Formula  Space group  Method  Result
IrPt$_{5}$  Cmmm  DFT-r2SCAN  states at Fermi level with spin-orbit coupling 1.52 per eV per atom; cohesive energy with spin-orbit coupling 5.30 eV/atom
ZrTaAlC  P6$_{3}$mc  DFT-r2SCAN  states at Fermi level with spin-orbit coupling 0.32 per eV per atom; cohesive energy with spin-orbit coupling 6.76 eV/atom
Mg4Pd2PtAu  R-3m  DFT-r2SCAN  states at Fermi level with spin-orbit coupling 0.32 per eV per atom
Ti$_{3}$WMn$_{2}$  P4/mmm  DFT-r2SCAN  states at Fermi level with spin-orbit coupling 1.09 per eV per atom; cohesive energy with spin-orbit coupling 4.71 eV/atom
Ba2Pt6SiP  R-3m  DFT-r2SCAN  states at Fermi level with spin-orbit coupling 0.39 per eV per atom
SrIr2Ga3  Cmcm  DFT-r2SCAN  states at Fermi level with spin-orbit coupling 0.37 per eV per atom
RhAuAl2  Amm2  DFT-r2SCAN  states at Fermi level with spin-orbit coupling 0.36 per eV per atom
La$_{2}$Pt$_{5}$Ge  Cm  DFT-r2SCAN  states at Fermi level with spin-orbit coupling 0.41 per eV per atom
Rh$_{3}$Pd$_{2}$Pt$_{4}$  C2/m  DFT-r2SCAN  states at Fermi level with spin-orbit coupling 1.15 per eV per atom
LaSnB$_{12}$  Fm$\bar{3}$m  DFT-r2SCAN  states at Fermi level with spin-orbit coupling 0.08 per eV per atom
La12Ir5Pt2  C2/m  DFT-r2SCAN  states at Fermi level with spin-orbit coupling 0.79 per eV per atom; cohesive energy with spin-orbit coupling 5.36 eV/atom
TaNi$_{6}$Al  P6$_{3}$/mmc  DFT-r2SCAN  states at Fermi level with spin-orbit coupling 0.15 per eV per atom; cohesive energy with spin-orbit coupling 5.22 eV/atom